{"compound": "La₂PtZn₇", "space_group": "P-4m2", "method": "r2SCAN", "5d orbital population per La atom (occupied states)": 2.7, "band center ε_5d − EF of occupied La states [eV]": -2.08, "4f orbital population per La atom (occupied states)": 0.2, "band center ε_4f − EF of occupied La states [eV]": -1.56, "5d orbital population per Pt atom (occupied states)": 9.2, "band center ε_5d − EF of occupied Pt states [eV]": -3.27}
{"compound": "C₁₅H₁₉NO", "space_group": "P-1", "method": "r²SCAN+rVV10 shifted to the HSE06 gap", "theoretical blueshift of the absorption onset from the bandgap [eV]": 0.19, "direct-transition absorption onset at α = 10 × 10⁴ cm⁻¹ [eV]": 3.55, "absorption coefficient at 589 nm from direct transitions [per μm]": 0.00, "η_max of an ideal 0.5 μm thick solar cell (direct transitions only) [%]": 0.9}
{"compound": "CsCl-type LuCd", "space_group": "Pm-3m", "method": "r2SCAN", "electrical resistivity at 300 K [μΩ cm]": 15.0}
{"compound": "K2SnBi2", "space_group": "C2/m", "method": "r²SCAN+rVV10", "Sn 5s PDOS at EF (states/eV/Sn atom)": 0.030, "Sn 5p PDOS at EF (states/eV/Sn atom)": 0.029, "Bi 6s PDOS at EF (states/eV/Bi atom)": 0.003, "Bi 6p PDOS at EF (states/eV/Bi atom)": 0.072}
{"compound": "CaAuAs", "space_group": "P-6m2", "system": "-1.2% uniaxial strain along [1-100]", "method": "r2SCAN", "mean lateral strain ε_lat [%]": 0.428}
{"compound": "YZnAl", "space_group": "P6₃/mmc", "method": "r2SCAN", "B [GPa]": 72}
{"compound": "(10-2)-oriented K₂Ni(SO₄)₂·6H₂O surface", "space_group": "P2₁/c", "system": "terminated by half a layer of H, with half a layer of H and H beneath", "method": "r²SCAN+U", "Δz of surface H (positive away from the slab center) [angstrom]": -0.79}
{"compound": "SrLa₂Pt", "space_group": "R3m", "method": "r2SCAN", "theoretical Eg [eV]": 0.00}
{"compound": "SrMo₂Si₂C", "space_group": "P4/mmm", "method": "r2SCAN", "V/N [A^3/atom]": 16.5}
{"compound": "Y8P3NTe4", "space_group": "R-3m", "method": "r2SCAN", "reflectivity for light of wavelength 450 nm [%]": 29, "reflectivity for light of wavelength 550 nm [%]": 30, "reflectivity for light of wavelength 633 nm [%]": 29, "reflectivity for light of wavelength 650 nm [%]": 29}
{"compound": "Fm-3m TiC(100)/P4₂/mnm TiO₂(100)", "method": "r²SCAN+rVV10", "shortest interfacial contact distance [angstrom]": 1.98, "interfacial dipole energy [eV]": -1.22}
{"compound": "K₂TlAl₃F₁₂", "space_group": "R-3m", "method": "r2SCAN", "electron DOS effective mass [m_0]": 2.2, "conduction-band effective DOS at 300 K [per cm³]": 8.3e+19, "energy difference between the first and second conduction bands [eV]": 0.59, "hole effective mass [m_0]": 7.2, "valence band DOS mass [m_0]": 16, "valence-band effective DOS at 300 K [per cm³]": 1.7e+21}